DFT results

Within GGA-PBE, BrClRb2 in P4/mmm, tetragonal is found to have a unit cell volume of 139.4 Å³ and a number of formula units Z of 1.
Cs2F5Pd in P4/mmm, tetragonal was studied in r2SCAN meta-GGA, where its cell volume (Z = 1) equals 176.1 Å³.
Within GGA-PBEsol, AuGa2LaZn in I-4m2, tetragonal is found to have a unit cell volume (Z = 2) of 196.2 Å³.
MgSO2 in P-1 was studied in r2SCAN+rVV10, where its cell volume V equals 953.3 Å³ and its number of atoms in the cell equals 72.
Within r2SCAN meta-GGA, Ga2Lu3NiZn3 in P-62m, hexagonal is found to have a volume of the conventional unit cell of 162.7 Å³, a number of formula units Z of 1 and a volume per atom of 18.08 Å³.
Within r2SCAN+rVV10, Br2CrI in P1, triclinic is found to have a volume of the conventional unit cell of 234.8 Å³ and a number of atoms in the cell of 8.
Within r2SCAN+rVV10, Au2Pd7Y3 in P2/m, monoclinic is found to have a volume of the conventional unit cell (Z = 1) of 207.2 Å³ and a volume per atom of 17.27 Å³.
AlGa4P5 in I-4m2, tetragonal was studied in GFN1-xTB (tight binding), where its unit cell volume equals 445.5 Å³, its number of atoms in the cell equals 20 and its volume per atom equals 22.27 Å³.
BaZnF4 in Cmc21 was studied in B3LYP, where its unit-cell volume (Z = 4) equals 375.6 Å³ and its volume per atom equals 15.65 Å³.
Within PET-MAD-S 1.6 (machine-learned potential), As4Ga4NSb in R3m, rhombohedral is found to have a volume of the unit cell (hexagonal axes) of 652.4 Å³ and a number of atoms in the cell of 30.
SiGeO4 in C2221 was studied in SevenNet-l3i5 (machine-learned potential), where its cell volume equals 369.4 Å³, its number of atoms in the cell equals 24 and its volume per atom equals 15.39 Å³.
Within r2SCAN+D3(BJ), 2H-TaS2 in P63/mmc is found to have a cell volume of 117.3 Å³ and a number of atoms in the cell of 6.
Li2NbO6Ta in P4/m, tetragonal was studied in MACE-MPA-0 (machine-learned potential), where its volume of the unit cell equals 117.2 Å³ and its number of formula units Z equals 1.
InN5Sc3Y in Cm, monoclinic was studied in DFT-LDA, where its cell volume V (Z = 2) equals 236.6 Å³ and its volume per atom equals 11.83 Å³.
Hf4W in I4/m, tetragonal was studied in HSE06 hybrid DFT, where its volume of the conventional unit cell equals 214.3 Å³ and its number of formula units Z equals 2.
AlSiY in Cmcm, orthorhombic was studied in GGA-PBEsol, where its volume of the conventional unit cell (Z = 4) equals 230.0 Å³.
AsB4GaP3Sb in P1, triclinic was studied in r2SCAN meta-GGA, where its unit-cell volume (10 atoms) equals 147.1 Å³.
HfO4V in C2/m, monoclinic was studied in r2SCAN+U, where its conventional cell volume (Z = 4) equals 311.5 Å³ and its volume per atom equals 12.98 Å³.
Within r2SCAN meta-GGA, O'3-sodium nickel dioxide in C2/m, monoclinic is found to have a unit cell volume of 78.00 Å³ and a number of atoms in the cell of 8.
Within r2SCAN meta-GGA, Ge2MnRe in P2_1, monoclinic is found to have a cell volume of 116.5 Å³, a number of formula units Z of 2 and a volume per atom of 14.56 Å³.
As2PbSn4 in P1, triclinic was studied in HSE06 hybrid DFT, where its volume of the unit cell equals 434.3 Å³ and its number of formula units Z equals 2.
Within SCC-DFTB (tight binding), face-centered cubic metallic silver is found to have a unit cell volume (4 atoms) of 77.04 Å³ and a volume per atom of 19.26 Å³.
LiAuC2 in P-6m2 was studied in HSE06 hybrid DFT, where its unit-cell volume equals 66.64 Å³, its number of atoms in the cell equals 4 and its volume per atom equals 16.66 Å³.
CeFSe in P4/nmm, tetragonal was studied in GGA-PBEsol, where its unit cell volume (6 atoms) equals 113.5 Å³.